{"compound": "Zr4NO", "space_group": "I41md", "system": "-3% uniaxial strain along [001]", "method": "DFT (LDA)", "remark": "doubtful: the average over energy may be far from the value at the Fermi level itself, and can even change the other way", "density of states within about 0.4 eV of the Fermi energy [states/eV per atom]": 0.521}
{"compound": "Co2PaUO8", "space_group": "I-4m2, tetragonal", "method": "r2SCAN+U shifted to the HSE06 gap", "long-wavelength index of refraction": 2.36, "ion-clamped dielectric constant": 5.56, "index of refraction n for 589 nm light": 2.54, "zero-frequency electronic birefringence Δn(0)": 0.132, "refractive-index anisotropy at 589 nm": 0.170, "threshold energy for direct absorption of 1 per micrometer [eV]": 2.50}
{"compound": "MnFe5Al6", "space_group": "Cmmm, orthorhombic", "method": "DFT-r2SCAN", "V/N [Å3/atom]": 13.0}
{"compound": "chalcopyrite copper aluminum ditelluride", "method": "r2SCAN+rVV10", "computed band gap Eg [eV]": 1.69, "observed": "band gap = 2.06 eV"}
{"compound": "Ga2GeSe (110) surface", "space_group": "I-42d, tetragonal", "system": "terminated by Ga over GeSe, from the bulk band edges", "method": "DFT-r2SCAN", "surface ionization potential [eV]": 5.09}
{"compound": "Y2Al3Si2", "space_group": "C2/m", "system": "(001) surface, 19.3 Å film", "method": "WC", "remark": "doubtful: it includes the strain energy of another functional's geometry", "surface formation energy [J/m²]": 1.37}
{"compound": "CsLi2Cl3", "space_group": "Pbcn, orthorhombic", "method": "r2SCAN+rVV10 and r2SCAN", "strongest infrared line wavenumber [1/cm]": 335, "integrated IR intensity (strongest peak) [km/mol]": 264, "total IR intensity [km/mol]": 1189, "frequency of the highest polar LO mode [1/cm]": 454}
{"compound": "ZrTi6Mo2", "space_group": "P-3m1", "method": "DFT-r2SCAN", "N_4d(EF) of Zr in states/(eV·Zr atom)": 0.60, "N_3d(EF) of Ti in states/(eV·Ti atom)": 1.14, "N_4d(EF) of Mo in states/(eV·Mo atom)": 0.65}
{"compound": "Rb6Au3BrCl2", "space_group": "C2/m, monoclinic", "method": "r2SCAN+rVV10", "bromine electric field gradient (Vzz) [×10²¹ V/m²]": 0.71, "EFG asymmetry parameter η at the Br site": 0.02, "unsigned quadrupole coupling constant (QCC) of Br [MHz]": 5.30, "highest nuclear quadrupole resonance frequency of bromine [MHz]": 2.65, "chlorine electric field gradient (Vzz) [×10²¹ V/m²]": 0.178, "EFG asymmetry parameter η at the Cl site": 0.31}
{"compound": "K2CeCl6", "space_group": "C2/m", "method": "r2SCAN+rVV10", "remark": "has imaginary modes; without LO-TO splitting", "top zone-centre optical mode [1/cm]": 295}
{"compound": "AgBiOS", "space_group": "P4/nmm, tetragonal", "method": "DFT-r2SCAN", "formation energy relative to the convex hull [meV per atom]": 11, "cohesive energy (E_coh) [eV atom⁻¹]": 3.44, "theoretical density [g cm⁻³]": 8.48, "formation energy with SOC [eV atom⁻¹]": -0.594}
{"compound": "Ba8HfTi7O24", "space_group": "I4mm", "method": "HSE06, of the electrons alone, at long wavelengths", "n_max − n_min": 0.086, "optical refractive index": 2.202}
{"compound": "Cu4ZnHgSn2Se6Te2", "space_group": "Cm, monoclinic", "system": "uniaxial [010] strain of +1.5%", "method": "HSE03", "computed minimum direct energy gap [eV]": 0.232}
{"compound": "HfW4Si3C8", "space_group": "P3m1, trigonal", "method": "BLYP", "computed band gap Eg [eV]": 0.00}
{"compound": "BaSr2O3", "space_group": "Immm, orthorhombic", "method": "DFT-r2SCAN", "lowest Γ-point phonon frequency excluding acoustic modes (imaginary reported as negative) [1/cm]": 76.41}
{"compound": "Ba4BiSe2", "space_group": "I41/amd, tetragonal", "system": "phosphorus incorporated on the selenium sublattice, 1-in-8 replacement", "method": "DFT-PBEsol", "density of states within about 0.4 eV of the Fermi energy [states/eV per atom]": 0.620}